Calculated properties

Compound & Symmetry & Functional & Remark & Total magnetic moment [μB/formula unit] \\
\hline
trigonal Tm$_{2}$O$_{2}$(CN$_{2}$) & P-3m1, trigonal & r2SCAN meta-GGA & 4f moments left out & 0.00 \\